Simulation summary

crystal, space group, theory, magnetic moment [μB/formula unit]
Ga3AlO6, R3, DFT (r2SCAN), 0.00
ScSiBO5, P21/c, DFT (r2SCAN), 0.00
Ra₂CrH₆, "Fm3̄m, #225", DFT (r2SCAN), 3.08
Y3PN4, R3m, DFT (r2SCAN), 0.00